{"compound": "Cs4K3RbCd8Sb4As4", "space_group": "P1", "method": "MACE-MPA-0 (machine-learned potential)", "CsRbCd2SbAs–CsKCd2SbAs mixing energy (P1 endmembers as reference) [meV/atom]": -0.405}